First-principles data

- Bi16Ge2Si10O49 (P1): HSE cell volume (77 atoms) 1119 Å³
- SrGaSi (P-6m2): r²SCAN unit-cell volume (3 atoms) 71.66 Å³, volume per atom 23.89 Å³
- BiCu (P6_3/mmc): GGA-PBEsol unit-cell volume (Z = 2) 84.07 Å³
- NiCuAl2 (Imm2): r²SCAN unit cell volume (8 atoms) 101.4 Å³
- Sc2SiSe (R-3m): r²SCAN unit cell volume (hexagonal axes) 247.8 Å³, number of formula units Z 3
- Ti2Ru (P-3m1): MACE-MPA-0 (machine-learned potential) unit cell volume 90.53 Å³, number of atoms in the cell 6
- Ti2Pt2InSb (I-42d): HSE unit cell volume 468.8 Å³, number of formula units Z 4
- La3RhTe2 (I4/mmm): r2SCAN+rVV10 unit-cell volume (12 atoms) 382.1 Å³